Computed values

We ran r2SCAN+rVV10 on tetragonal Cu2InAlS4 in I-4, no. 82 and found that its unit-cell volume is 312.3 Å³ and its number of formula units Z is 2.
We ran rigid-ion Morse (force field) on orthorhombic Mg3ZnO4 in Cmmm, no. 65 and found that its unit-cell volume is 150.5 Å³ and its number of formula units Z is 2.
When LiNbO3-type magnesium titanate in R3c, no. 161 is calculated with SevenNet-l3i5 (machine-learned potential), the unit-cell volume (hexagonal axes) is 316.0 Å³, the number of atoms in the cell is 30 and the volume per atom is 10.53 Å³.
We ran r2SCAN meta-GGA on monoclinic Pb2Cd2S3Te in Cm, no. 8 and found that its unit-cell volume is 411.0 Å³ and its number of atoms in the cell is 16.